Simulation summary

When As₂Se₂S (P1) is calculated with HSE06+D3, the cell volume V (5 atoms) is 120.6 Å³ and the volume per atom is 24.13 Å³. We ran AM05 on Mn2FeZn (P4/mmm) and found that its unit cell volume (Z = 1) is 46.28 Å³.